crystal  symmetry  theory  remark  result
beta-VO(SO4)  Pnma  r²SCAN+rVV10  -  net magnetic moment 0.00 μB per formula unit
In3CrNi2O6  C2/m, No. 12  HSE06 hybrid DFT  another spin order may be lower  magnetic moment per formula unit 5.06 μB
α-GeSe  Pnma  r²SCAN+D4  -  magnetic moment per formula unit 0.00 μB
RuSi2  Cmce, No. 64  r2SCAN meta-GGA  -  total magnetic moment 0.00 μB/formula unit
Co3Ni5  P4/mmm, No. 123  DFT-LDA  another spin order may be lower  net moment per formula unit 7.94 μB
Hf7Zr8OsO32  P1  r2SCAN meta-GGA  the magnetic order is undecided  net magnetic moment 2.00 μB per formula unit
Rb3PdFeO4  Cmcm, No. 63  r2SCAN meta-GGA  -  total magnetic moment per formula unit 0.00 μB
TlIBr  I4/mmm, No. 139  r²SCAN+rVV10  -  net magnetic moment 0.00 μB/formula unit
LuNiO2  I41/amd  r²SCAN+U  -  total magnetic moment per formula unit 0.00 μB
Cs5Nb12O32  P2/m, No. 10  r2SCAN meta-GGA  -  magnetic moment 0.00 μB per formula unit
CaIrO3  Cmcm, No. 63  DFT (PBE)  in its own antiferromagnetic order  magnetic moment 0.00 μB per formula unit
tetragonal perovskite SrRuO3  I4/mcm, No. 140  PW91  -  total spin moment 1.79 μB/formula unit
Ta3Mn8Cd  P3m1, No. 156  DFT (PBEsol)  another spin order may be lower  net magnetic moment 0.77 μB per formula unit
Ba2CrMnRu2H12  Pc, No. 7  r²SCANh  the magnetic order is undecided  total magnetic moment 0.00 μB per formula unit
MgSi20As24  C2/m, No. 12  r²SCAN+rVV10  -  magnetic moment 0.00 μB/formula unit
ScMnAl  Imma, No. 74  DFT (PBEsol)  -  net magnetic moment 0.00 μB/formula unit